Computed values

With DFT-r2SCAN, we obtain for Y4ScIn5 (P4/mmm) a bulk modulus of 63 GPa.

Calculations on Hf2FeIr (P4/mmm) with PBEsol+DMFT yield a largest lasting moment of a d shell in the paramagnet of 0.804 μB, a largest instantaneous moment of a d shell of 1.820 μB and a mass enhancement of the quasiparticles of 2.003.

With optPBE-vdW, we obtain for PtCu5 (C2/m) an energy of formation of -0.07 eV per atom.

Calculations on YMg2Rh4Sn (R-3m) with DFT-r2SCAN yield a field gradient Vzz (Y) of 0.50 ×10²¹ V/m², a field gradient's asymmetry (Y) of 0.00, a field gradient Vzz (Mg) of 0.06 ×10²¹ V/m², a field gradient's asymmetry (Mg) of 0.00, a quadrupole coupling size (Mg) of 0.305 MHz and a highest NQR line (Mg) of 0.091 MHz.

With r2SCAN+rVV10, we obtain for the Zr-terminated orthorhombic perovskite-type SrZrO3(101)–Sn(100) interface (remark: this method failed a lab check: a work of adhesion's change between two substrates) a work of separation of 0.62 J/m², a work of adhesion (at most twice the metal's surface energy) of 0.62 J/m² and a contact angle of 87 degrees.

Calculations on Zn vacancy in Cu2ZnSiS4 (Pc) (in the growth that favours it most) with r2SCAN with HSE06 band edges (remark: further charges may be stable) yield a formation energy with Fermi level in mid gap of -0.03 eV.

Calculations on ilmenite-type cadmium metastannate (600 K) with DFT-r2SCAN yield a cubic forces at classical thermal displacements percent of harmonic of 21, a four phonon percent of heat carrying phonons scattering of 16 and a tunnelling percent of conductivity of 10.

With DFT-r2SCAN, we obtain for Y2ScAl3 (P4/mmm) a resistivity times mean free path along worst axis of 27.8 ×10⁻¹⁶ Ω m².

Calculations on CaMg3Cu8 (R3m) with DFT-r2SCAN yield a mean Bader basin volume (Ca) of 12.6 Å³, a mean Bader basin volume (Mg) of 6.5 Å³ and a mean Bader basin volume (Cu) of 18.1 Å³.

With DFT-r2SCAN, we obtain for MnCo2Ni9 (P4/mmm) a net moment of 1.19 μB per atom.

Calculations on Tl3CrNp3Se8 (R-3m) with r2SCAN+rVV10 yield a states at Fermi level with spin-orbit coupling of 0.17 per eV per atom.

Calculations on LaY3Ga4 (P4/mmm) with DFT-r2SCAN yield a permittivity at 633 nm (ε1) of -3.7 and a permittivity at 633 nm (ε2) of 30.